First-principles data

hcp yttrium by BEEF-vdW -> conventional cell volume (2 atoms) 65.60 Å³
TaVS5 (tantalum vanadium sulfide) [I4mm, tetragonal] by PBE -> volume of the unit cell (14 atoms) 446.3 Å³, volume per atom 31.88 Å³
As2 Hg1 O6 [P-31m, trigonal] by PBE -> conventional cell volume (9 atoms) 108.8 Å³, volume per atom 12.09 Å³
Ba1 Br1 O4 Re1 [Pmn2_1, orthorhombic] by r2SCAN -> unit-cell volume (Z = 2) 275.0 Å³